Computed values

- Ga3AlSb3As (Cm): PET-OMAD-S (machine-learned potential) volume of the unit cell 434.4 Å³, number of formula units Z 2
- SrRu2O6 (P-31m): HSE06 volume of the unit cell (9 atoms) 122.4 Å³, volume per atom 13.59 Å³
- normal spinel Mg2TiO4: PBE0 volume of the unit cell (Z = 8) 586.3 Å³
- ZnBiO2I (I4mm): r²SCAN+D4 volume of the unit cell (10 atoms) 194.5 Å³, volume per atom 19.45 Å³
- SrMgBe2H8 (P-3): r²SCAN+rVV10 volume of the unit cell (Z = 1) 119.0 Å³
- NiRhSn4 (I422): r²SCAN volume of the unit cell (Z = 2) 230.3 Å³
- Ca(BF4)2 (R-3): r²SCAN+rVV10 volume of the unit cell (hexagonal axes) 365.3 Å³, number of atoms in the cell 33
- BiInO2 (P63/mmc): HSE06 volume of the unit cell 133.0 Å³, number of formula units Z 2
- BiAlTeO6 (P-31c): r²SCAN volume of the unit cell 224.1 Å³, number of formula units Z 2, volume per atom 12.45 Å³
- Cu2ZnSI2 (Cmc21): r²SCAN+rVV10 volume of the unit cell 580.3 Å³, number of formula units Z 4, volume per atom 24.18 Å³
- InW (Pm-3m): LDA volume of the unit cell (Z = 1) 34.69 Å³
- In3AlNP3 (P3m1): MS-B86bl volume of the unit cell (8 atoms) 176.9 Å³
- NbO2 (C2/m): MACE-MPA-0 (machine-learned potential) volume of the unit cell 337.1 Å³, number of atoms in the cell 24
- Cu2Fe2WS5 (P-1): r²SCAN+rVV10 volume of the unit cell (Z = 8) 1398 Å³, volume per atom 17.47 Å³
- NaInSe2 (R-3m): r²SCAN volume of the unit cell (hexagonal axes) 288.4 Å³, number of formula units Z 3, volume per atom 24.03 Å³
- BaGaTeO6 (P-31c): r²SCAN volume of the unit cell 270.5 Å³, number of atoms in the cell 18
- TaMoW2 (F-43m): PBEsol volume of the unit cell (Z = 4) 256.0 Å³
- HfSi2O6 (C2/c): PBEsol volume of the unit cell 458.6 Å³, number of atoms in the cell 36
- La2PdPtIn2N2 (P21/m): r²SCAN volume of the unit cell 315.5 Å³, number of formula units Z 2, volume per atom 19.72 Å³
- Hg5Se4Te (R3m): r²SCAN volume of the unit cell (hexagonal axes, 30 atoms) 921.4 Å³, volume per atom 30.71 Å³
- HgMg3Te2Se2 (Amm2): TM volume of the unit cell 478.9 Å³, number of formula units Z 2
- AlHBr (Immm): r²SCAN (remark: doubtful: it relaxed to a cell whose proportions differ from the given one's by over 8%) volume of the unit cell 336.3 Å³, number of formula units Z 4
- CsCuThSe3 (Cmcm): HSE06 volume of the unit cell 750.5 Å³, number of atoms in the cell 24, volume per atom 31.27 Å³
- TiVSe2 (P-3m1): r²SCAN volume of the unit cell 74.20 Å³, number of formula units Z 1, volume per atom 18.55 Å³
- monoclinic HfO2 (P21/c): r²SCAN volume of the unit cell 138.4 Å³, number of formula units Z 4, volume per atom 11.53 Å³
- YCuSn2 (P4/nmm): r²SCAN volume of the unit cell (Z = 2) 179.4 Å³
- Y2AgAu (Fm-3m): LDA volume of the unit cell 349.4 Å³, number of atoms in the cell 16
- Be2C (Fm-3m): vdW-DF2 volume of the unit cell (12 atoms) 82.08 Å³
- TaWN2 (P3m1): MACE-MPA-0 (machine-learned potential) volume of the unit cell (Z = 1) 48.78 Å³
- chalcopyrite ZnSnP2 (I-42d): HSE06+D3 volume of the unit cell (16 atoms) 350.2 Å³, volume per atom 21.89 Å³
- K2PoO3 (P63): r²SCAN volume of the unit cell 241.3 Å³, number of formula units Z 2, volume per atom 20.11 Å³
- Zr2Si2SO7 (Cm): LDA volume of the unit cell (24 atoms) 283.7 Å³